DFT results

ReFeCo (P3m1, No. 156) by r2SCAN+SOC (remark: another spin order may be lower) → magnetic moment 4.31 μB per formula unit
LiBSe2 (P-4m2) by r2SCAN+rVV10 → magnetic moment 0.00 μB/formula unit